First-principles data

## vanadium monoselenide, (11-20) film, ~7 Å thick
hybrid DFT (HSE06) results
remark: not the ground state
highest spin magnetic moment among all atomic sites: 2.550 μB

## Hf3CrN4 [P4/mmm]
hybrid DFT (HSE06) results
highest spin magnetic moment among all atomic sites: 3.203 μB